Computed values

Formula & Space group & System & Theory & Remark & Cleavage energy [J/m²] \\
\hline
GdTe$_{3}$ & Cmcm & 2D sheet, 1L nanosheet & rVV10 & doubtful & 0.5 \\